{"formula": "AgNb3O8", "sg": "Ibam", "case": "Ag on Nb's site, site 8j at 0.24 0.23 0", "xc": "r²SCAN with HSE06 band edges", "number of unpaired electrons (q = +1)": 1, "number of unpaired electrons (q = 0)": 2, "number of unpaired electrons (q = -1)": 1, "number of unpaired electrons (q = -2)": 0.00, "number of unpaired electrons (q = -3)": 1, "number of unpaired electrons (q = -4)": 0.00}
{"formula": "Cd4ZnSe5", "sg": "R3m", "case": "Li on Zn's site", "xc": "r²SCAN+rVV10 with HSE06 band edges", "remark": "further charges may be stable", "(0/-) CTL above the VBM [eV]": 0.11, "(0/-) CTL below the CBM [eV]": 1.46}
{"formula": "hexagonal PuCl3", "sg": "P63/m, hexagonal", "xc": "r²SCAN shifted to the HSE06 gap", "photon energy hν at the 1 per micron onset of direct absorption [eV]": 3.26, "calculated energy difference ΔE (absorption onset minus band gap) [eV]": 0.06, "photon energy hν at the 10 per micron onset of direct absorption [eV]": 6.20, "absorption coefficient at 589 nm from direct transitions [per μm]": 0.00, "ideal PCE at 0.5 μm absorber thickness (direct transitions only) [%]": 2.2}
{"formula": "monoclinic FeCu2Zn8", "sg": "C2/m, monoclinic", "xc": "DFT-r2SCAN", "mean atomic volume [Å³/atom]": 13.1}
{"formula": "monoclinic Mg2CdV2O8", "sg": "P21/c, monoclinic", "case": "temperature: 300", "xc": "Boltzmann equation in PET-MAD, on a structure that the potential relaxed and DFT didn't", "average lattice thermal conductivity at 300 K from the Boltzmann transport equation with a machine-learned potential [W/(m·K)]": 1.27, "phonon thermal conductivity in the direction of highest conductivity at 300 K from Boltzmann transport calculations with an ML potential [W/(m·K)]": 1.56, "MLIP-BTE phonon thermal conductivity at 300 K, minimised over all directions [W/(m·K)]": 1.09, "lattice thermal conductivity anisotropy ratio κ_max/κ_min at 300 K (BTE, machine-learned potential)": 1.43, "average lattice thermal conductivity without isotope scattering at 300 K from the Boltzmann transport equation with a machine-learned interatomic potential [W/(m·K)]": 1.28, "mean ratio of phonon linewidth to phonon frequency at 300 K from the Boltzmann equation with MLIP force constants [%]": 6.16}
{"formula": "trigonal In2TeO6", "sg": "P321, trigonal", "case": "conduction electrons", "xc": "r²SCAN + SOC", "Seebeck coefficient at 900 K and a carrier concentration of 1e+18 cm⁻³ [μV K⁻¹]": -456, "Seebeck coefficient at 900 K and a carrier concentration of 1e+19 cm⁻³ [μV K⁻¹]": -262, "Seebeck coefficient at 900 K and a carrier concentration of 1e+20 cm⁻³ [μV K⁻¹]": -101}
{"formula": "ScRh3 contact on Ge (111)", "xc": "r²SCAN with HSE06 band edges", "remark": "this method failed its lab check", "n-type Schottky barrier [eV]": 0.59, "p-type Schottky barrier [eV]": 0.06}
{"formula": "cubic In3AlAs4", "sg": "P-43m, cubic", "case": "As 3d XPS peak, reference: arsenic, in space group 166", "xc": "DFT-r2SCAN", "binding energy below the valence band edge [eV]": 40.05, "core-level shift [eV]": -1.65, "core-level shift excluding final-state screening [eV]": -1.91, "core-hole screening contribution to the binding energy shift [eV]": 0.25}
{"formula": "orthorhombic NiIr6Ga5", "sg": "Immm, orthorhombic", "case": "Ir-193 Moessbauer spectrometry", "xc": "DFT-r2SCAN", "average isomer shift relative to Ir metal [mm/s]": -1.16}
{"formula": "Mg2Ga3CrS8", "sg": "R-3m", "xc": "DFT-HSE06", "calculated band gap [eV]": 2.33}
{"formula": "rhombohedral InGeSe", "sg": "R-3m, rhombohedral", "xc": "HSE06+D3", "orientation-averaged phonon thermal conductivity at 300 K excluding phonon-isotope scattering (BTE with the HSE06 hybrid functional) [W/(m·K)]": 12.61}
{"formula": "orthorhombic Ga5NAs4", "sg": "Imm2, orthorhombic", "xc": "PET-OMat-S (machine-learned potential)", "minimum optical phonon frequency ω_min at the Γ point (imaginary modes negative) [cm⁻¹]": 60.27}
{"formula": "orthorhombic CrB4", "sg": "Immm, orthorhombic", "case": "neutral chromium vacancy defect (v_{Cr}), Cr-rich limit", "xc": "DFT-r2SCAN", "ΔE_f without atomic relaxation [eV]": 5.46, "total moment difference (final − initial) [μB]": 0.0}
{"formula": "Ag3OF2", "sg": "Pnma", "xc": "DFT-r2SCAN", "Ag 4d partial density of states at the Fermi level per eV per Ag atom": 0.34, "O 2p partial density of states at the Fermi level per eV per O atom": 0.68, "F 2p partial density of states at the Fermi level per eV per F atom": 0.10}
{"formula": "monoclinic La5As4Se", "sg": "C2/m, monoclinic", "xc": "r²SCAN+rVV10", "volume-normalised absorption cross-section of a small spherical particle in water over 400–700 nm [μm²/μm³]": 9.6, "volume-normalised absorption cross-section of a small spherical particle in water over 700–1350 nm [μm²/μm³]": 2.6}
{"formula": "monoclinic C14H14N2O6Sn", "sg": "C2/c, monoclinic", "xc": "r²SCAN+rVV10", "avg. Bader vol. (N) [Å³]": 13.5, "avg. Bader vol. (H) [Å³]": 5.7, "avg. Bader vol. (Sn) [Å³]": 14.3, "avg. Bader vol. (C) [Å³]": 9.3, "avg. Bader vol. (O) [Å³]": 16.9}
{"formula": "LaPt4In", "sg": "F-43m", "xc": "PBEsol + SOC", "T_c assuming an effective Coulomb repulsion μ* of 0.10 [K]": 2.5, "T_c assuming an effective Coulomb repulsion μ* of 0.16 [K]": 1.3}
{"formula": "Fm-3m Au(100) on P-3m1 La2O2S(0001)", "xc": "r²SCAN+rVV10", "shortest distance across the interface [Å]": 2.32, "interface dipole (ID) [eV]": 1.39}
{"formula": "orthorhombic YPd6Cu6", "sg": "Immm, orthorhombic", "xc": "DFT-r2SCAN", "remark": "metallic, and in good metals electrons carry most of the heat", "K/G": 2.86, "speed of sound (longitudinal) [km s⁻¹]": 4.83, "transverse acoustic velocity [km s⁻¹]": 2.36, "average sound velocity [km s⁻¹]": 2.65, "T_D [K]": 326, "theoretical minimum κ_L [W/(m·K)]": 0.91}
{"formula": "monoclinic Li3Ba2TaN4", "sg": "C2/c, monoclinic", "xc": "DFT-r2SCAN", "formation energy [eV atom⁻¹]": -1.08}
{"formula": "KTlCl2", "sg": "R-3m", "xc": "N12", "mean atomic volume [Å³/atom]": 32.4}
{"formula": "tetragonal TiW2Ru5Al2", "sg": "P4/mmm, tetragonal", "xc": "DFT-PBEsol", "C33 [GPa]": 380.3, "C44 [GPa]": 137.4, "VRH Poisson's ratio": 0.296, "longitudinal sound speed in the polycrystalline material [km s⁻¹]": 6.039, "transverse wave speed c_T in a polycrystalline solid [km s⁻¹]": 3.249, "θ_D from elastic constants [K]": 448.9}
{"formula": "hexagonal Y6FeSb2", "sg": "P-62m, hexagonal", "case": "(10-10) facet, top layer Y, then Sb and Y", "xc": "r²SCAN+rVV10", "change in distance of the outermost Y atoms from the slab midplane on relaxation [Å]": -0.21}
{"formula": "ZnSnO3 glass", "case": "electrons trapped by the film itself, mean of the individual site values", "xc": "DFT-HSE06", "remark": "this method missed its lab check; a learned potential made the glass; only 1 of 6 sites gave a value", "vertical transition level (-2 → -1) relative to the valence band maximum [eV]": 1.88, "vertical trap depth below the conduction band edge for q = -2 → -1 [eV]": 0.78}